Calculated properties

Calculations on Mo3Se2S4 (P-6m2) with r²SCAN+rVV10 and r²SCAN yield a mean polar LO phonon energy of 39 meV.